Simulation summary

crystal	symmetry	theory	absolute value of the nuclear quadrupole coupling constant of sulfur [MHz]	highest NQR transition frequency for S [MHz]
tetragonal ordered ZrSiTe0.5S0.5	#99	r2SCAN meta-GGA	8.07	4.03